{"formula": "tetragonal La2Pd3Ga4Si", "sg": "P-4m2", "xc": "DFT (r2SCAN)", "energy above hull (E_hull) [meV atom⁻¹]": 80, "energy of cohesion [eV/atom]": 4.41, "DOS at EF [per eV per atom]": 0.56, "Sommerfeld constant without mass enhancement [mJ/(mol K²)]": 13.3, "volumetric mass density [g/cc]": 7.69}
{"formula": "monoclinic Sr3Ag2Al4", "sg": "C2/m", "xc": "DFT (r2SCAN)", "energy above hull (E_hull) [meV atom⁻¹]": 52, "energy of cohesion [eV/atom]": 3.08, "DOS at EF [per eV per atom]": 0.50, "Sommerfeld constant without mass enhancement [mJ/(mol K²)]": 10.71, "volumetric mass density [g/cc]": 4.02}
{"formula": "tetragonal La2Cu4Ga3Si", "sg": "P-4m2", "xc": "DFT (r2SCAN)", "energy above hull (E_hull) [meV atom⁻¹]": 50, "energy of cohesion [eV/atom]": 4.14, "DOS at EF [per eV per atom]": 0.48, "Sommerfeld constant without mass enhancement [mJ/(mol K²)]": 11.3, "volumetric mass density [g/cc]": 7.09}
{"formula": "Ni5GeSi", "sg": "P4/mmm", "xc": "DFT (r2SCAN)", "energy above hull (E_hull) [meV atom⁻¹]": 46, "energy of cohesion [eV/atom]": 4.87, "DOS at EF [per eV per atom]": 0.19, "Sommerfeld constant without mass enhancement [mJ/(mol K²)]": 3.15, "volumetric mass density [g/cc]": 8.15}